Calculated properties

[r2SCAN meta-GGA] monoclinic CaPdGeO5 [C2/c, No. 15]: VB1–VB2 splitting = 1.15 eV
[r2SCAN+rVV10] tetragonal FePt(100)/monoclinic InGa3N4(010) [wurtzite (11-20)] interface (remark: this method failed a lab check: work of separation): work of interfacial separation = 2.54 J/m2
[r2SCAN+U] triclinic ZnCrSiO5 [P-1, No. 2]: average atomic basin volume of zinc from Bader analysis = 9.7 Å^3, average atomic basin volume of chromium from Bader analysis = 6.7 Å^3, average atomic basin volume of silicon from Bader analysis = 2.8 Å^3, average atomic basin volume of oxygen from Bader analysis = 13.2 Å^3
[DSH] SnSiS4 [I-4]: theoretical band gap = 4.09 eV
[r2SCAN with HSE06 band edges] Li4UO5 [I4/m], C on O's site, site 2b at 0 0 0.5, in the growth that favours it most: formation energy at the VBM for charge state +4 = -3.30 eV, formation energy at the VBM for charge state +3 = -1.74 eV, formation energy at the VBM for charge state +1 = 3.35 eV, formation energy at the VBM for charge state 0 = 5.80 eV, formation energy at the VBM for charge state -1 = 8.62 eV, formation energy at the VBM for charge state -2 = 11.69 eV
[r2SCAN0] cubic Y3ScO6 [Ia-3, No. 206]: ε(0) = 12.8
[DFT (PBEsol)] hexagonal ZrNbN2 [P-6, No. 174]: intrinsic resistivity at 300 K = 80.0 μΩ-cm
[HSE06+SOC] hexagonal Li2CuAs [P63/mmc, No. 194]: σa/τ (undoped, 300 K) = 49 ×10¹⁸ per Ω m s, σa/τ (undoped, 600 K) = 54 ×10¹⁸ per Ω m s, σa/τ (undoped, 900 K) = 61 ×10¹⁸ per Ω m s, σc/τ (undoped, 300 K) = 24 ×10¹⁸ per Ω m s, σc/τ (undoped, 600 K) = 25 ×10¹⁸ per Ω m s, σc/τ (undoped, 900 K) = 28 ×10¹⁸ per Ω m s